- Ag6In2Sr in P4/mmm, no. 123: DFT (r2SCAN) energy above hull 55 meV/atom, cohesive energy 2.80 eV/atom, states at Fermi level 0.38 per eV per atom, unenhanced Sommerfeld coefficient 8.01 mJ/(mol K²), density 8.09 g/cm³
- CNbTa in P-1, no. 2: PBEsol+DMFT electronic heat capacity coefficient γ 1.584 mJ/(mol K²)
- Hf2Ta2AlC3 in P63/mmc: DFT (r2SCAN) energy above hull 8 meV/atom, cohesive energy 7.73 eV/atom, states at Fermi level 0.30 per eV per atom, unenhanced Sommerfeld coefficient 5.68 mJ/(mol K²), density 12.07 g/cm³, formation energy with spin-orbit coupling -0.844 eV/atom
- O6Sn2Ti in P4_2/mnm, no. 136: a learned potential, quasi-harmonic to first order, at constant pressure, without any electrons' part, on a structure that the potential relaxed and DFT didn't heat capacity at constant pressure at 300 K by a learned potential 165.6 J/(mol K)
- Ba5Ga2Sn in I4/mcm, no. 140: DFT (r2SCAN) energy above hull 10 meV/atom, cohesive energy 2.92 eV/atom, states at Fermi level 0.48 per eV per atom, unenhanced Sommerfeld coefficient 9.04 mJ/(mol K²), density 4.74 g/cm³, formation energy with spin-orbit coupling -0.530 eV/atom
- amorphous Se-Ge-Sb-As (31 at.% Ge, 16 at.% Sb and 11 at.% As, balance Se): r2SCAN+rVV10 (remark: a learned potential made the glass) vibrational entropy at 300 K 4.91 k_B per atom, zero-point energy 25.9 meV/atom
- AsPd2Te in P2_1/c, no. 14: DFT (r2SCAN) energy above hull 48 meV/atom, cohesive energy 3.67 eV/atom, states at Fermi level 0.48 per eV per atom, unenhanced Sommerfeld coefficient 4.52 mJ/(mol K²), density 8.75 g/cm³, formation energy with spin-orbit coupling -0.325 eV/atom
- Mg2SSe in P-4m2, no. 115: r2SCAN, harmonic ratio of the lowest phonon gap's upper edge to its lower (1 if there is no gap) by r2SCAN 1.16, zero-point energy by r2SCAN 40.8 meV per atom, vibrational entropy at 298 K by r2SCAN 114.4 J/(mol K)
- CuPtO3 in Cmmm: DFT (r2SCAN) energy above hull 2 meV/atom, cohesive energy 4.30 eV/atom, states at Fermi level 0.06 per eV per atom, unenhanced Sommerfeld coefficient 0.65 mJ/(mol K²), density 9.45 g/cm³, formation energy with spin-orbit coupling -0.698 eV/atom
- AgIn8Mg5 in I-4, no. 82: DFT (r2SCAN) energy above hull 75 meV/atom, cohesive energy 2.23 eV/atom, states at Fermi level 0.34 per eV per atom, unenhanced Sommerfeld coefficient 11.3 mJ/(mol K²), density 5.68 g/cm³
- GaNiTa in P-6m2, no. 187: PBEsol+DMFT electronic heat capacity coefficient γ 7.407 mJ/(mol K²)
- Si2TiZr in Pmc2_1, no. 26: DFT (r2SCAN) energy above hull 43 meV/atom, cohesive energy 5.77 eV/atom, states at Fermi level 0.25 per eV per atom, unenhanced Sommerfeld coefficient 2.32 mJ/(mol K²), density 4.97 g/cm³
- Al8RhY2 in P4/mmm, no. 123: DFT (r2SCAN) energy above hull 24 meV/atom, cohesive energy 4.44 eV/atom, states at Fermi level 0.29 per eV per atom, unenhanced Sommerfeld coefficient 7.5 mJ/(mol K²), density 4.08 g/cm³
- As4CaHfLa2 in P2/m, no. 10: r2SCAN+rVV10 energy above hull 76 meV/atom, cohesive energy 5.22 eV/atom, states at Fermi level 0.12 per eV per atom, unenhanced Sommerfeld coefficient 2.24 mJ/(mol K²), density 6.44 g/cm³, formation energy with spin-orbit coupling -1.525 eV/atom
- LaS3Sc2 in P-3m1, no. 164: DFT (r2SCAN) energy above hull 40 meV/atom, cohesive energy 5.66 eV/atom, states at Fermi level 0.55 per eV per atom, unenhanced Sommerfeld coefficient 7.74 mJ/(mol K²), density 4.48 g/cm³
- Sr2Ni2In3 in C2/m: DFT (r2SCAN) energy above hull 96 meV/atom, cohesive energy 3.20 eV/atom, states at Fermi level 0.47 per eV per atom, unenhanced Sommerfeld coefficient 7.70 mJ/(mol K²), density 6.39 g/cm³